Simulation summary

When FeSi-type GaPd is calculated with optB86b-vdW, the cell volume V (Z = 4) is 119.4 Å³ and the volume per atom is 14.92 Å³.

When Cd3InPAs2 [P-6m2] is calculated with PBE, the conventional cell volume is 181.0 Å³, the number of formula units Z is 1 and the volume per atom is 25.85 Å³.

When Na2PO8Cl [P3] is calculated with SevenNet-0 (machine-learned potential), the cell volume (Z = 1) is 293.6 Å³.

We ran MS-B86bl on SnTiZr [P-62m] and found that its unit cell volume (9 atoms) is 187.6 Å³.

We ran PET-OMat-S (machine-learned potential) on La2RuAg [P21/m] and found that its unit-cell volume (Z = 2) is 214.1 Å³.

We ran LDA on Br2CdI2Pb [C2/m] and found that its cell volume is 399.8 Å³ and its number of formula units Z is 2.

We ran r2SCAN+rVV10 on AgIn3Sb2Te2 [P-4m2] and found that its cell volume V is 272.6 Å³ and its number of formula units Z is 1.

We ran GFN1-xTB (tight binding) on Pt3Se10SnZr [P3m1] (remark: doubtful: it relaxed to a cell whose proportions differ from the given one's by over 8%) and found that its volume of the conventional unit cell (Z = 1) is 300.1 Å³.

When Cu2InGaO4 [Pnnm] is calculated with BLYP, the unit cell volume is 216.3 Å³ and the number of formula units Z is 2.

When SSc5Se3Si [Cm] is calculated with r2SCAN, the volume of the unit cell is 398.4 Å³ and the number of formula units Z is 2.

We ran PBE+D3(BJ) on AsClV [Amm2] and found that its volume of the conventional unit cell is 211.8 Å³ and its number of atoms in the cell is 12.

When SbSeSi [P4/nmm] is calculated with LDA, the volume of the conventional unit cell is 128.7 Å³, the number of formula units Z is 2 and the volume per atom is 21.46 Å³.

When O5Sb2Sr2 [C2/m] is calculated with N12, the volume of the unit cell is 320.2 Å³ and the number of atoms in the cell is 18.

When AuPd15Ti4 [P4/mmm] is calculated with r2SCAN, the volume of the conventional unit cell is 298.8 Å³, the number of formula units Z is 1 and the volume per atom is 14.94 Å³.

We ran r2SCAN on Ni7Ti [P-6m2] and found that its unit cell volume is 87.71 Å³ and its number of atoms in the cell is 8.

We ran r2SCAN on Ca2Au4Ga3Ge [P-4m2] and found that its unit cell volume is 203.8 Å³, its number of atoms in the cell is 10 and its volume per atom is 20.38 Å³.